Calculated properties

r2SCAN run on La3Ga4Ge (space group I4/mcm, No. 140) finished: energy of formation = -0.76 eV/atom
r2SCAN run on Sr2LaNbN4 (space group Pmn21, No. 31) finished: energy of formation = -1.33 eV/atom